r2SCAN+U predicts that Cs2TlNiOF5 (I4mm) has an energy of formation of -2.24 eV per atom.
r2SCAN predicts that tetragonal Ti₃Fe₂Zn (P4/mmm, #123) has an energy of formation of -0.23 eV per atom.
r2SCAN gives tetragonal AgAu₁₄Al (P4/mmm, #123) an energy of formation of -0.07 eV per atom.
r2SCAN gives trigonal ScSnIO₆ (P312, #149) an energy of formation of -1.50 eV per atom.
r2SCAN+rVV10 gives monoclinic C₄H₄N₄O (P2₁/c, #14) an energy of formation of 0.14 eV per atom.
r2SCAN+rVV10 gives monoclinic Tl₂PaSn₂S₆ (C2/m, #12) an energy of formation of -0.87 eV per atom.
r2SCAN predicts that cubic Cu₆FeGeSe₈ (F4̄3m, #216) has an energy of formation of -0.29 eV per atom.
r2SCAN gives monoclinic ScSeS (C2/m, #12) an energy of formation of -1.71 eV per atom.